compound, space group, functional, result
NaLiCoCl4, C2, r2SCAN+U+rVV10, effective density of valence states at 300 K 1.1e+20 per cm³; distance to the next valence band of its spin 0.14 eV; distance to the valence top of the other spin 0.05 eV
V4O5F7, P1, r2SCAN+U, effective density of valence states at 300 K 1.6e+21 per cm³; distance to the next valence band of its spin 0.22 eV; distance to the valence top of the other spin 0.11 eV
K2MnFeCl6, I4/m, r2SCAN+U, effective density of valence states at 300 K 3.8e+20 per cm³; distance to the next valence band of its spin 0.55 eV; distance to the valence top of the other spin 0.94 eV
Ba6Gd2W3O18, R-3m, r2SCAN, effective density of valence states at 300 K 1.6e+20 per cm³; distance to the next valence band of its spin 0.00 eV; distance to the valence top of the other spin 0.14 eV
(CH3NH3)2NaRuBr6, C2/m, r2SCAN+rVV10, effective density of valence states at 300 K 1.3e+20 per cm³; distance to the next valence band of its spin 0.03 eV; distance to the valence top of the other spin 0.34 eV
BaPuBr4, C2/c, r2SCAN+rVV10, effective density of valence states at 300 K 2.2e+21 per cm³; distance to the next valence band of its spin 0.00 eV
Na3EuBr6, R3, r2SCAN+rVV10, effective density of valence states at 300 K 4.7e+19 per cm³; distance to the next valence band of its spin 0.01 eV; distance to the valence top of the other spin 0.24 eV
Mn2Fe3Nb(PO4)6, R3, r2SCAN+U, effective density of valence states at 300 K 4.4e+20 per cm³; distance to the next valence band of its spin 0.00 eV; distance to the valence top of the other spin 0.33 eV
MnP4O12, P2_1/c, r2SCAN+U, effective density of valence states at 300 K 2.1e+21 per cm³; distance to the next valence band of its spin 0.00 eV; distance to the valence top of the other spin 0.01 eV
CaV3O8, C2/m, r2SCAN+U, effective density of valence states at 300 K 4.9e+20 per cm³; distance to the next valence band of its spin 0.92 eV; distance to the valence top of the other spin 1.00 eV
Na2CaUCl8, P2/m, r2SCAN+U, effective density of valence states at 300 K 6.7e+20 per cm³; distance to the next valence band of its spin 0.00 eV; distance to the valence top of the other spin 0.51 eV
KGa2UCl8, P2/m, r2SCAN+rVV10, effective density of valence states at 300 K 2.8e+20 per cm³; distance to the next valence band of its spin 0.00 eV
C8H12CuN4O6V2, P21/c, r2SCAN+rVV10, effective density of valence states at 300 K 1.1e+21 per cm³; distance to the next valence band of its spin 0.00 eV; distance to the valence top of the other spin 0.15 eV
MgNiMnF6, P-31c, r2SCAN+U, effective density of valence states at 300 K 1.8e+21 per cm³; distance to the next valence band of its spin 0.00 eV; distance to the valence top of the other spin 1.52 eV